We ran HLE17 on Bi2 Cd1 Sn1 (space group Fm-3m) and found that its mean density of states in a window of roughly ±0.2 eV centred on EF is 0.556 states/eV per atom and its ⟨vF⟩ is 8.651 10⁵ m/s. We ran r²SCAN+SOC on Mg4 O5 V1 (space group I4/m) and found that its orbital moment per V atom (M ∥ c) is -0.023 μ_B and its local orbital moment on V for spin quantisation along the a axis is -0.022 μ_B.